Simulation summary

At the r2SCAN level, SrLa2Pd4Ge4 [Immm] (remark: metallic, and in good metals electrons carry most of the heat) shows a ratio of bulk to shear moduli (K/G) of 2.96, a longitudinal speed of sound of 4.20 km/s, a transverse elastic wave velocity vt of 2.03 km/s, an average sound speed v_avg of 2.28 km/s, a Debye temperature of 244 K and a minimum lattice thermal conductivity κ_min of 0.59 W/m-K.

At the r2SCAN level, YBi(BO3)2 [R-3] shows a ratio of bulk to shear moduli (K/G) of 2.64, a longitudinal speed of sound of 6.14 km/s, a transverse elastic wave velocity vt of 3.08 km/s, an average sound speed v_avg of 3.46 km/s, a Debye temperature of 444 K and a minimum lattice thermal conductivity κ_min of 1.3 W/m-K.

According to r2SCAN, EuBi₂O₄Br [No. 123] has a ratio of bulk to shear moduli (K/G) of 1.83, a longitudinal speed of sound of 3.85 km/s, a transverse elastic wave velocity vt of 2.16 km/s, an average sound speed v_avg of 2.41 km/s, a Debye temperature of 275 K and a minimum lattice thermal conductivity κ_min of 0.67 W/m-K.

According to r2SCAN, Co₄PdPt₅ [No. 123] (remark: metallic, and in good metals electrons carry most of the heat) has a ratio of bulk to shear moduli (K/G) of 2.49, a longitudinal speed of sound of 4.70 km/s, a transverse elastic wave velocity vt of 2.41 km/s, an average sound speed v_avg of 2.69 km/s, a Debye temperature of 335 K and a minimum lattice thermal conductivity κ_min of 0.92 W/m-K.

According to r2SCAN, Ni3Zn2As [R-3m] (remark: metallic, and in good metals electrons carry most of the heat) has a ratio of bulk to shear moduli (K/G) of 2.80, a longitudinal speed of sound of 5.25 km/s, a transverse elastic wave velocity vt of 2.58 km/s, an average sound speed v_avg of 2.90 km/s, a Debye temperature of 372 K and a minimum lattice thermal conductivity κ_min of 1.1 W/m-K.

According to r2SCAN, CaAgGa [No. 12] (remark: metallic, and in good metals electrons carry most of the heat) has a ratio of bulk to shear moduli (K/G) of 2.06, a longitudinal speed of sound of 4.12 km/s, a transverse elastic wave velocity vt of 2.24 km/s, an average sound speed v_avg of 2.50 km/s, a Debye temperature of 265 K and a minimum lattice thermal conductivity κ_min of 0.61 W/m-K.

At the r2SCAN level, K₄Si₂₃ [No. 223] (remark: metallic, and in good metals electrons carry most of the heat) shows a ratio of bulk to shear moduli (K/G) of 1.34, a longitudinal speed of sound of 8.10 km/s, a transverse elastic wave velocity vt of 4.96 km/s, an average sound speed v_avg of 5.47 km/s, a Debye temperature of 598 K and a minimum lattice thermal conductivity κ_min of 1.4 W/m-K. When it is measured, the Debye temperature is 577 K (type-I clathrate).

At the r2SCAN+rVV10 level, TaP₂Se₆ [No. 146] (remark: metallic, and in good metals electrons carry most of the heat) shows a ratio of bulk to shear moduli (K/G) of 1.19, a longitudinal speed of sound of 2.82 km/s, a transverse elastic wave velocity vt of 1.78 km/s, an average sound speed v_avg of 1.96 km/s, a Debye temperature of 200 K and a minimum lattice thermal conductivity κ_min of 0.42 W/m-K.

At the r2SCAN level, Pd₆AuBi [No. 225] (remark: metallic, and in good metals electrons carry most of the heat) shows a ratio of bulk to shear moduli (K/G) of 4.64, a longitudinal speed of sound of 3.94 km/s, a transverse elastic wave velocity vt of 1.61 km/s, an average sound speed v_avg of 1.83 km/s, a Debye temperature of 215 K and a minimum lattice thermal conductivity κ_min of 0.62 W/m-K.

At the r2SCAN+rVV10 level, CuScTe₂ [No. 156] shows a ratio of bulk to shear moduli (K/G) of 2.37, a longitudinal speed of sound of 4.07 km/s, a transverse elastic wave velocity vt of 2.11 km/s, an average sound speed v_avg of 2.36 km/s, a Debye temperature of 239 K and a minimum lattice thermal conductivity κ_min of 0.53 W/m-K.

At the r2SCAN+rVV10 level, C₁₄H₁₁DyN₂O₁₁ [No. 2] shows a ratio of bulk to shear moduli (K/G) of 2.02, a longitudinal speed of sound of 4.49 km/s, a transverse elastic wave velocity vt of 2.45 km/s, an average sound speed v_avg of 2.74 km/s, a Debye temperature of 383 K and a minimum lattice thermal conductivity κ_min of 1.2 W/m-K.

At the r2SCAN level, Nb₄Pd [No. 69] (remark: metallic, and in good metals electrons carry most of the heat) shows a ratio of bulk to shear moduli (K/G) of 3.68, a longitudinal speed of sound of 5.22 km/s, a transverse elastic wave velocity vt of 2.33 km/s, an average sound speed v_avg of 2.63 km/s, a Debye temperature of 303 K and a minimum lattice thermal conductivity κ_min of 0.82 W/m-K.

According to r2SCAN, CaIr2Al2 [P4/nmm] (remark: metallic, and in good metals electrons carry most of the heat) has a ratio of bulk to shear moduli (K/G) of 3.06, a longitudinal speed of sound of 4.58 km/s, a transverse elastic wave velocity vt of 2.19 km/s, an average sound speed v_avg of 2.46 km/s, a Debye temperature of 279 K and a minimum lattice thermal conductivity κ_min of 0.72 W/m-K.

At the r2SCAN level, PtCrTiO₆ [No. 102] shows a ratio of bulk to shear moduli (K/G) of 2.49, a longitudinal speed of sound of 7.36 km/s, a transverse elastic wave velocity vt of 3.77 km/s, an average sound speed v_avg of 4.22 km/s, a Debye temperature of 578 K and a minimum lattice thermal conductivity κ_min of 1.8 W/m-K.

According to r2SCAN, KCuPO₄ [No. 4] has a ratio of bulk to shear moduli (K/G) of 2.21, a longitudinal speed of sound of 5.11 km/s, a transverse elastic wave velocity vt of 2.72 km/s, an average sound speed v_avg of 3.04 km/s, a Debye temperature of 374 K and a minimum lattice thermal conductivity κ_min of 1.0 W/m-K.

According to r2SCAN, Na₂In(CO₃)(PO₄) [No. 11] has a ratio of bulk to shear moduli (K/G) of 2.41, a longitudinal speed of sound of 4.66 km/s, a transverse elastic wave velocity vt of 2.41 km/s, an average sound speed v_avg of 2.70 km/s, a Debye temperature of 339 K and a minimum lattice thermal conductivity κ_min of 0.94 W/m-K.

According to r2SCAN, La₄Y₅ [No. 139] (remark: metallic, and in good metals electrons carry most of the heat) has a ratio of bulk to shear moduli (K/G) of 1.42, a longitudinal speed of sound of 3.39 km/s, a transverse elastic wave velocity vt of 2.04 km/s, an average sound speed v_avg of 2.26 km/s, a Debye temperature of 204 K and a minimum lattice thermal conductivity κ_min of 0.38 W/m-K.

According to r2SCAN+U, Ba₂Fe₃F₁₀ [No. 14] has a ratio of bulk to shear moduli (K/G) of 2.86, a longitudinal speed of sound of 4.48 km/s, a transverse elastic wave velocity vt of 2.19 km/s, an average sound speed v_avg of 2.46 km/s, a Debye temperature of 302 K and a minimum lattice thermal conductivity κ_min of 0.84 W/m-K.

At the r2SCAN+U level, CuNi₂Ti₃(PO₄)₆ [No. 1] shows a ratio of bulk to shear moduli (K/G) of 2.68, a longitudinal speed of sound of 7.77 km/s, a transverse elastic wave velocity vt of 3.88 km/s, an average sound speed v_avg of 4.35 km/s, a Debye temperature of 567 K and a minimum lattice thermal conductivity κ_min of 1.7 W/m-K.

At the r2SCAN level, V₂Rh₉Al [No. 123] (remark: metallic, and in good metals electrons carry most of the heat) shows a ratio of bulk to shear moduli (K/G) of 1.84, a longitudinal speed of sound of 6.47 km/s, a transverse elastic wave velocity vt of 3.63 km/s, an average sound speed v_avg of 4.04 km/s, a Debye temperature of 505 K and a minimum lattice thermal conductivity κ_min of 1.3 W/m-K.

At the r2SCAN level, K₂TeClF₅ [No. 14] shows a ratio of bulk to shear moduli (K/G) of 2.08, a longitudinal speed of sound of 3.17 km/s, a transverse elastic wave velocity vt of 1.72 km/s, an average sound speed v_avg of 1.92 km/s, a Debye temperature of 211 K and a minimum lattice thermal conductivity κ_min of 0.50 W/m-K.

According to r2SCAN, Mg₈Pd [No. 139] (remark: metallic, and in good metals electrons carry most of the heat) has a ratio of bulk to shear moduli (K/G) of 1.94, a longitudinal speed of sound of 5.36 km/s, a transverse elastic wave velocity vt of 2.96 km/s, an average sound speed v_avg of 3.30 km/s, a Debye temperature of 359 K and a minimum lattice thermal conductivity κ_min of 0.84 W/m-K.

According to r2SCAN, Sc3Se2 [Pnma] (remark: metallic, and in good metals electrons carry most of the heat) has a ratio of bulk to shear moduli (K/G) of 1.52, a longitudinal speed of sound of 5.87 km/s, a transverse elastic wave velocity vt of 3.48 km/s, an average sound speed v_avg of 3.85 km/s, a Debye temperature of 422 K and a minimum lattice thermal conductivity κ_min of 0.97 W/m-K.

According to r2SCAN, Ca2Ir2Al [C2/c] (remark: metallic, and in good metals electrons carry most of the heat) has a ratio of bulk to shear moduli (K/G) of 2.44, a longitudinal speed of sound of 4.28 km/s, a transverse elastic wave velocity vt of 2.20 km/s, an average sound speed v_avg of 2.47 km/s, a Debye temperature of 267 K and a minimum lattice thermal conductivity κ_min of 0.64 W/m-K.